{"formula": "B82-Zr2Al", "sg": "P63/mmc", "xc": "LDA", "unit cell volume (Z = 2) [Å³]": 116.4, "volume per atom [Å³]": 19.40}
{"formula": "CSi₇", "sg": "P3m1, No. 156", "xc": "PET-MAD-S 1.6 (machine-learned potential)", "unit cell volume (8 atoms) [Å³]": 140.5}
{"formula": "Sc₆Rh₇Al₁₆", "sg": "Fm3̄m, No. 225", "xc": "r2SCAN", "unit cell volume [Å³]": 1861, "number of atoms in the cell": 116}
{"formula": "K₂Se₃ (potassium triselenide)", "sg": "P2₁2₁2, No. 18", "xc": "r2SCAN", "unit cell volume (10 atoms) [Å³]": 307.4}
{"formula": "Nb₂O₅ (niobium pentoxide)", "sg": "Pmmn, No. 59", "xc": "LDA", "unit cell volume [Å³]": 190.7, "number of formula units Z": 2}
{"formula": "MoV₂", "sg": "Fd3̄m, No. 227", "xc": "PBE", "unit cell volume [Å³]": 343.7, "number of atoms in the cell": 24, "volume per atom [Å³]": 14.32}
{"formula": "EuMgPd2", "sg": "P63/mmc", "xc": "PBE", "unit cell volume [Å³]": 171.1, "number of atoms in the cell": 8}
{"formula": "Y₁₅Ge₁₆VO₅₆", "sg": "Cm, No. 8", "xc": "r2SCAN", "unit cell volume (Z = 2) [Å³]": 1936}
{"formula": "Mn4N", "sg": "Pm-3m", "xc": "PBE+D2", "remark": "doubtful", "unit cell volume (5 atoms) [Å³]": 50.91}
{"formula": "Ca₂SnZrO₆", "sg": "Fm3̄m, No. 225", "xc": "MACE-MPA-0 (machine-learned potential)", "unit cell volume [Å³]": 557.2, "number of formula units Z": 4}
{"formula": "MgHg₂Be₂Te₅", "sg": "Imm2, No. 44", "xc": "HSE06", "unit cell volume [Å³]": 589.0, "number of formula units Z": 2}
{"formula": "Sr₂PtN₂", "sg": "I4/mmm, No. 139", "xc": "r2SCAN", "unit cell volume (10 atoms) [Å³]": 190.7}
{"formula": "Tl₂CuNbS₄", "sg": "Fddd, No. 70", "xc": "r2SCAN", "unit cell volume (64 atoms) [Å³]": 1684, "volume per atom [Å³]": 26.32}
{"formula": "ZrMoGeSi₃", "sg": "Amm2, No. 38", "xc": "PBEsol", "unit cell volume (Z = 2) [Å³]": 180.8, "volume per atom [Å³]": 15.06}
{"formula": "AuCu₄Sn", "sg": "F4̄3m, No. 216", "xc": "HSE06", "unit cell volume [Å³]": 348.4, "number of atoms in the cell": 24}
{"formula": "Ga₃SbAs₂", "sg": "Imm2, No. 44", "xc": "PET-MAD-S 1.6 (machine-learned potential)", "unit cell volume (12 atoms) [Å³]": 296.6}
{"formula": "PdNiSn", "sg": "P4/nmm, No. 129", "xc": "r2SCAN", "unit cell volume (6 atoms) [Å³]": 95.35, "volume per atom [Å³]": 15.89}
{"formula": "Ca₂Mn₂Ni₅F₁₈", "sg": "P1̄, No. 2", "xc": "PBE+U", "unit cell volume [Å³]": 340.5, "number of atoms in the cell": 27}
{"formula": "Mg₃Ir₂PtIn₃", "sg": "P6̄2m, No. 189", "xc": "MS-PBEl", "unit cell volume [Å³]": 158.6, "number of formula units Z": 1}
{"formula": "TiTa4", "sg": "R-3m", "xc": "LDA", "unit cell volume (hexagonal axes, 15 atoms) [Å³]": 255.2}
{"formula": "Ti3B2C2", "sg": "R-3m", "xc": "r2SCAN+rVV10", "unit cell volume (hexagonal axes, 21 atoms) [Å³]": 198.0}
{"formula": "MnPdCo₅Ni", "sg": "Amm2, No. 38", "xc": "PET-OMat-S (machine-learned potential)", "unit cell volume [Å³]": 187.1, "number of atoms in the cell": 16}
{"formula": "Pt₅Ga₃", "sg": "Pbam, No. 55", "xc": "PBEsol", "unit cell volume [Å³]": 234.8, "number of formula units Z": 2}
{"formula": "FeAl10Mo9O30", "sg": "P1", "xc": "r2SCAN+U", "unit cell volume [Å³]": 593.5, "number of atoms in the cell": 50, "volume per atom [Å³]": 11.87}